First-principles data

NaBiHf2O6 [P4mm, #99]; r2SCAN; volume of the unit cell: 138.8 Å³; number of atoms in the cell: 10